* MgHfN2 in R-3m, at 7.5 GPa: DFT-PBEsol lowest q = 0 optical phonon frequency ν_opt (minus sign if imaginary) 177.8 cm^-1
* Ba2AgAuO4 in C2/m, +1.12% shear strain between [100] and [001]: DFT-HSE06 lowest q = 0 optical phonon frequency ν_opt (minus sign if imaginary) 44.93 cm^-1
* NiRh2V in P4/mmm, cell parameters taken from TiRh2Ni: DFT-PBEsol lowest q = 0 optical phonon frequency ν_opt (minus sign if imaginary) 116.1 cm^-1
* BiYNa2O4 in P2/m, at 5 GPa: DFT-r2SCAN lowest q = 0 optical phonon frequency ν_opt (minus sign if imaginary) 66.02 cm^-1, orientationally averaged electronic relative permittivity ε_r,∞ 4.222, orientationally averaged refractive index in the long-wavelength limit 2.055
* LaPdAs in I41md: DFT-PBEsol lowest q = 0 optical phonon frequency ν_opt (minus sign if imaginary) 46.19 cm^-1
* ScSbSe3, two-dimensional crystal, biaxially strained in plane by +1.6%: DFT-PBEsol lowest q = 0 optical phonon frequency ν_opt (minus sign if imaginary) 57.09 cm^-1
* CuBaGe3 in I4mm: rev-vdW-DF2 lowest q = 0 optical phonon frequency ν_opt (minus sign if imaginary) 89.84 cm^-1
* MnV2 in I4/mmm, -0.5% isotropic strain within the (110) plane: DFT-HSE06 lowest q = 0 optical phonon frequency ν_opt (minus sign if imaginary) 249.4 cm^-1
* Cs2H2FBr3 in Fmm2: DFT-r2SCAN lowest q = 0 optical phonon frequency ν_opt (minus sign if imaginary) -28.95 cm^-1
* MgCd3Zn2Se6 in P3m1: DFT-r2SCAN lowest q = 0 optical phonon frequency ν_opt (minus sign if imaginary) 23.35 cm^-1
* SnTe in R-3m: optPBE-vdW lowest q = 0 optical phonon frequency ν_opt (minus sign if imaginary) 39.75 cm^-1
* BiSbSSe2 in P3m1: PET-OMAD-S+D3(BJ) (machine-learned potential) lowest q = 0 optical phonon frequency ν_opt (minus sign if imaginary) 49.23 cm^-1
* Ti2NiAu in P4mm: SevenNet-0 (machine-learned potential) lowest q = 0 optical phonon frequency ν_opt (minus sign if imaginary) 88.91 cm^-1
* Ta2CaBa3O9 in P-3m1, strained +1.5% in shear between [1-100] and [11-20]: DFT-PBEsol lowest q = 0 optical phonon frequency ν_opt (minus sign if imaginary) -29.09 cm^-1, orientationally averaged electronic relative permittivity ε_r,∞ 4.625, orientationally averaged refractive index in the long-wavelength limit 2.151
* TaYMgBaO6 in F-43m: DFT-PBEsol lowest q = 0 optical phonon frequency ν_opt (minus sign if imaginary) -279.5 cm^-1
* Cu2Ru4NbTa in I4/mmm: DFT-r2SCAN lowest q = 0 optical phonon frequency ν_opt (minus sign if imaginary) 79.14 cm^-1
* Co3SrBaO5 in Amm2: SevenNet-0 (machine-learned potential) (remark: doubtful: it relaxed to a cell whose proportions differ from the given one's by over 8%) lowest q = 0 optical phonon frequency ν_opt (minus sign if imaginary) -69.18 cm^-1
* Mg2Cd2SeTe3 in P3m1: DFT-PBEsol lowest q = 0 optical phonon frequency ν_opt (minus sign if imaginary) 23.12 cm^-1
* SnNiCu in P42/mmc: DFT-HSE06 lowest q = 0 optical phonon frequency ν_opt (minus sign if imaginary) 56.72 cm^-1
* Zn3Hg2Cd3S8 in P3m1, at 4.5 GPa: DFT-HSE06 lowest q = 0 optical phonon frequency ν_opt (minus sign if imaginary) 15.84 cm^-1
* LaMg3 in Pm-3m: HSEsol lowest q = 0 optical phonon frequency ν_opt (minus sign if imaginary) 127.9 cm^-1
* SO3 in P21/c, +1.5% isotropic strain within the (001) plane: rVV10 lowest q = 0 optical phonon frequency ν_opt (minus sign if imaginary) 45.05 cm^-1
* Ga3InBAs5 in R3m: DFT-r2SCAN lowest q = 0 optical phonon frequency ν_opt (minus sign if imaginary) 39.59 cm^-1
* CaNiSi2 in R-3m: MACE-MPA-0 (machine-learned potential) lowest q = 0 optical phonon frequency ν_opt (minus sign if imaginary) 148.8 cm^-1
* K3In2Br5 in I4/mmm: DFT-PBEsol lowest q = 0 optical phonon frequency ν_opt (minus sign if imaginary) 14.71 cm^-1, orientationally averaged electronic relative permittivity ε_r,∞ 4.230, orientationally averaged refractive index in the long-wavelength limit 2.057
* PbCoFeCr in F-43m, cell parameters taken from CrFeCoGe: DFT-PBEsol lowest q = 0 optical phonon frequency ν_opt (minus sign if imaginary) 255.9 cm^-1
* HfAu2 in I4/mmm, at 6 GPa: DFT-r2SCAN lowest q = 0 optical phonon frequency ν_opt (minus sign if imaginary) 104.0 cm^-1
* PbZr in Cmcm: HSE12s lowest q = 0 optical phonon frequency ν_opt (minus sign if imaginary) 18.71 cm^-1
* AuCa3N in Pm-3m, uniaxial strain ∥ [001]: +2.4%, transverse dimensions constant: PET-MAD-S 1.6 (machine-learned potential) lowest q = 0 optical phonon frequency ν_opt (minus sign if imaginary) 58.51 cm^-1
* PdRb2F5 in P4/mmm, +2.4% biaxial strain in (100), no Poisson relaxation: SevenNet-l3i5 (machine-learned potential) lowest q = 0 optical phonon frequency ν_opt (minus sign if imaginary) 28.56 cm^-1
* CaS3 in Aea2: SOGGA lowest q = 0 optical phonon frequency ν_opt (minus sign if imaginary) -46.58 cm^-1
* ScCuSnS3 in P21/m, on the lattice of YCuSnS3: DFT-PBEsol lowest q = 0 optical phonon frequency ν_opt (minus sign if imaginary) 46.94 cm^-1